Calculated properties

Task: estimate the r²SCAN+rVV10 result for Cmc21 Gd3GaO6(110) on P3121 GeO2(10-10).
Answer: shortest interfacial contact distance 1.72 Å

Q: What does N12 give for monoclinic SnZnPb2Te4 (P2/m)?
A: The formation energy is -0.21 eV per atom.